In3 Rh1 Y2 in Pmm2 by DFT-r2SCAN → absorptive part of the interband relative permittivity at 0.5 eV 70, absorptive part of the interband relative permittivity at 0.75 eV 36, absorptive part of the interband relative permittivity at 1 eV 25, absorptive part of the interband relative permittivity at 1.25 eV 23, absorptive part of the interband relative permittivity at 1.5 eV 22, absorptive part of the interband relative permittivity at 2 eV 16
Al5 As3 Sb2 in Imm2 by SCAN → E_form -0.4 eV atom⁻¹
MnPd6Ga5 in Cmmm by DFT-r2SCAN → manganese electric field gradient (Vzz) -0.22 ×10²¹ V/m², Mn-site field-gradient asymmetry parameter 0.68, modulus of the manganese nuclear quadrupole coupling e²Qq/h 1.76 MHz, highest Mn NQR frequency 0.490 MHz
Ga6 Mg1 Sc1 in P4/mmm by DFT-HSE06 → theoretical E_gap 0.0 eV
Ag2 Cl8 Ir1 Na1 in P2/m by DFT-HSE06 → largest sphere-integrated Ir moment magnitude 0.41 μ_B, largest sphere-integrated Ag moment magnitude 0.27 μ_B, largest sphere-integrated Cl moment magnitude 0.22 μ_B
F2 K2 Mn2 O7 P2 in Pbcn by DFT-HSE06 → theoretical E_gap 4.9 eV
magnesium phosphide in R-3c by DFT-r2SCAN → convex hull distance ΔE_hull 73 meV per atom, cohesive energy of the solid 3.13 eV atom⁻¹, density 2.16 g/cm^3 [experimental value: Mg3P2 (Ia-3): density = 2.1 g/cm³]
Ge3 Sc2 Se3 Te3 in R3m by MS-PBEl → mean density of states in a window of roughly ±0.4 eV centred on EF 0.198 states/eV per atom